With r²SCAN, we obtain for Ba2Rh3InSn4 in P-4m2 an ω_p of 3.72 eV, a Fermi-surface rms average of v_F of 4.34 ×10⁵ m/s, a product of resistivity and mean free path of 16.6 ×10⁻¹⁶ Ω m², a lowest Drude plasma frequency of 2.31 eV, a maximum Drude plasma frequency of 4.25 eV and a figure of merit ρλ along the optimal transport axis of 12.9 ×10⁻¹⁶ Ω m². With r²SCAN, we obtain for Sc2RuIrGa4 in Amm2 an ω_p of 4.31 eV, a Fermi-surface rms average of v_F of 4.43 ×10⁵ m/s, a product of resistivity and mean free path of 12.8 ×10⁻¹⁶ Ω m², a lowest Drude plasma frequency of 3.76 eV, a maximum Drude plasma frequency of 5.13 eV and a figure of merit ρλ along the optimal transport axis of 9.47 ×10⁻¹⁶ Ω m². Calculations on Ni5Zn4Ga in P4/mmm with r²SCAN yield an ω_p of 5.96 eV, a Fermi-surface rms average of v_F of 6.38 ×10⁵ m/s, a product of resistivity and mean free path of 10.1 ×10⁻¹⁶ Ω m², a lowest Drude plasma frequency of 5.09 eV, a maximum Drude plasma frequency of 7.40 eV and a figure of merit ρλ along the optimal transport axis of 7.55 ×10⁻¹⁶ Ω m². Calculations on Sr3Pd3Al2 in Pnma with r²SCAN yield an ω_p of 2.11 eV, a Fermi-surface rms average of v_F of 3.29 ×10⁵ m/s, a product of resistivity and mean free path of 39.5 ×10⁻¹⁶ Ω m², a lowest Drude plasma frequency of 1.67 eV, a maximum Drude plasma frequency of 2.77 eV and a figure of merit ρλ along the optimal transport axis of 24.5 ×10⁻¹⁶ Ω m². With r²SCAN, we obtain for NaBa3PdO6 in R-3c an ω_p of 0.81 eV, a Fermi-surface rms average of v_F of 0.79 ×10⁵ m/s, a product of resistivity and mean free path of 64.6 ×10⁻¹⁶ Ω m², a lowest Drude plasma frequency of 0.80 eV, a maximum Drude plasma frequency of 0.82 eV and a figure of merit ρλ along the optimal transport axis of 61.5 ×10⁻¹⁶ Ω m². Calculations on Zr5Pt in Cm with r²SCAN yield an ω_p of 2.78 eV, a Fermi-surface rms average of v_F of 2.23 ×10⁵ m/s, a product of resistivity and mean free path of 15.7 ×10⁻¹⁶ Ω m², a lowest Drude plasma frequency of 2.30 eV, a maximum Drude plasma frequency of 3.47 eV and a figure of merit ρλ along the optimal transport axis of 10.7 ×10⁻¹⁶ Ω m². With r²SCAN, we obtain for Yb2Pd2In in P4/mbm an ω_p of 3.01 eV, a Fermi-surface rms average of v_F of 3.12 ×10⁵ m/s, a product of resistivity and mean free path of 18.9 ×10⁻¹⁶ Ω m², a lowest Drude plasma frequency of 2.97 eV, a maximum Drude plasma frequency of 3.02 eV and a figure of merit ρλ along the optimal transport axis of 18.5 ×10⁻¹⁶ Ω m². With r²SCAN, we obtain for CaLa2PdPt2Sn3 in Amm2 an ω_p of 2.88 eV, a Fermi-surface rms average of v_F of 4.59 ×10⁵ m/s, a product of resistivity and mean free path of 30.2 ×10⁻¹⁶ Ω m², a lowest Drude plasma frequency of 2.53 eV, a maximum Drude plasma frequency of 3.36 eV and a figure of merit ρλ along the optimal transport axis of 21.0 ×10⁻¹⁶ Ω m². With r²SCAN, we obtain for CaIr2Zn3 in Cmcm an ω_p of 3.96 eV, a Fermi-surface rms average of v_F of 5.06 ×10⁵ m/s, a product of resistivity and mean free path of 17.1 ×10⁻¹⁶ Ω m², a lowest Drude plasma frequency of 2.83 eV, a maximum Drude plasma frequency of 5.04 eV and a figure of merit ρλ along the optimal transport axis of 11.8 ×10⁻¹⁶ Ω m². Calculations on Sr3Ni4Cu2P6 in Immm with r²SCAN yield an ω_p of 3.76 eV, a Fermi-surface rms average of v_F of 4.26 ×10⁵ m/s, a product of resistivity and mean free path of 15.7 ×10⁻¹⁶ Ω m², a lowest Drude plasma frequency of 2.90 eV, a maximum Drude plasma frequency of 4.72 eV and a figure of merit ρλ along the optimal transport axis of 10.2 ×10⁻¹⁶ Ω m². Calculations on K3Au5In in Imma with r²SCAN yield an ω_p of 2.52 eV, a Fermi-surface rms average of v_F of 4.42 ×10⁵ m/s, a product of resistivity and mean free path of 39.5 ×10⁻¹⁶ Ω m², a lowest Drude plasma frequency of 1.94 eV, a maximum Drude plasma frequency of 3.29 eV and a figure of merit ρλ along the optimal transport axis of 27.2 ×10⁻¹⁶ Ω m². With r²SCAN, we obtain for La5Ge3P in P6_3/mcm an ω_p of 0.47 eV, a Fermi-surface rms average of v_F of 2.51 ×10⁵ m/s, a product of resistivity and mean free path of 593 ×10⁻¹⁶ Ω m², a lowest Drude plasma frequency of 0.37 eV, a maximum Drude plasma frequency of 0.62 eV and a figure of merit ρλ along the optimal transport axis of 377 ×10⁻¹⁶ Ω m².